Calculated properties

We ran LDA on ZrMoS4 (Pm) and found that its volume of the conventional unit cell is 109.8 Å³, its number of atoms in the cell is 6 and its volume per atom is 18.29 Å³.
When La2Mn7O10 (I-4m2) is calculated with r2SCAN+U, the cell volume is 527.8 Å³, the number of atoms in the cell is 38 and the volume per atom is 13.89 Å³.
We ran r2SCAN on YTh2P3 (Immm) and found that its volume of the conventional unit cell (Z = 2) is 294.6 Å³.
We ran r2SCAN on NdCuGe (P63/mmc) and found that its volume of the unit cell is 250.3 Å³, its number of formula units Z is 4 and its volume per atom is 20.86 Å³.
When Cd2SeTe (Pmmn) is calculated with r2SCAN+rVV10, the conventional cell volume is 203.4 Å³ and the number of formula units Z is 2.
When HoOsIrP2 (P4/nmm) is calculated with r2SCAN, the unit cell volume (Z = 2) is 159.2 Å³ and the volume per atom is 15.92 Å³.
When rock-salt TiN (Fm-3m) is calculated with MACE-MPA-0 (machine-learned potential), the cell volume V is 76.22 Å³ and the number of formula units Z is 4.
When InGa3N2Sb2 (R3m) is calculated with r2SCAN+D4, the unit cell volume (hexagonal axes) is 487.7 Å³ and the number of atoms in the cell is 24.
When Sn3Ge4Si3 (Cm) is calculated with GFN1-xTB (tight binding), the unit cell volume (20 atoms) is 508.1 Å³.
We ran r2SCAN on Rb4O15 (P1) and found that its cell volume is 331.0 Å³ and its number of formula units Z is 1.
We ran PBEsol on Hf2Nb2TaC5 (R3m) and found that its conventional cell volume (hexagonal axes, 30 atoms) is 343.2 Å³ and its volume per atom is 11.44 Å³.
We ran r2SCAN on Pt3B2 (R-3c) and found that its unit cell volume (hexagonal axes, Z = 6) is 368.5 Å³.
When Al4PAs3 (Pmm2) is calculated with r2SCAN, the volume of the conventional unit cell is 177.9 Å³ and the number of formula units Z is 1.
We ran MACE-MPA-0 (machine-learned potential) on Ti2CN (P-3m1) and found that its unit cell volume (Z = 1) is 39.32 Å³ and its volume per atom is 9.830 Å³.
When Nb5As (Cmmm) is calculated with PET-OMat-S (machine-learned potential), the volume of the unit cell (Z = 2) is 213.0 Å³ and the volume per atom is 17.75 Å³.
We ran PBEsol on V2Ag5 (I4/mmm) and found that its unit cell volume is 218.4 Å³ and its number of atoms in the cell is 14.
We ran PBEsol on Heusler TiCo2Si and found that its unit cell volume (Z = 4) is 183.5 Å³ and its volume per atom is 11.47 Å³.
When ScAl4AgSe8 (R3m) is calculated with PBEsol, the unit cell volume (hexagonal axes) is 932.0 Å³, the number of atoms in the cell is 42 and the volume per atom is 22.19 Å³.
We ran MACE-MPA-0 (machine-learned potential) on IrNi3Si8 (P4/mmm) and found that its volume of the conventional unit cell (Z = 1) is 167.9 Å³.
When Pd2Au2Al (I4/mmm) is calculated with SCAN+rVV10, the unit cell volume is 151.9 Å³ and the number of formula units Z is 2.
We ran SevenNet-l3i5 (machine-learned potential) on RbInSeS (P2/m) and found that its unit-cell volume (Z = 2) is 223.3 Å³ and its volume per atom is 27.92 Å³.
We ran PET-OMat-S (machine-learned potential) on CrIrAl2 (Fm-3m) and found that its unit cell volume (16 atoms) is 222.0 Å³ and its volume per atom is 13.87 Å³.
When RuIr3Sn4 (R3) is calculated with PBEsol, the volume of the conventional unit cell (hexagonal axes) is 410.5 Å³ and the number of atoms in the cell is 24.
We ran PBEsol on SrPbLaF7 (Cm) and found that its unit cell volume (20 atoms) is 296.0 Å³ and its volume per atom is 14.80 Å³.